Sr2P6O17 (P21) | r2SCAN + SOC | valence-band spin splitting: 0.00 meV | spin splitting of the conduction band: 0.00 meV
hafnium lanthanum oxynitride glass (La/(Hf+La) = 0.21, N/(N+O) = 0.07) | r2SCAN+rVV10 (remark: a learned potential made the glass) | density d: 8.58 g/cm3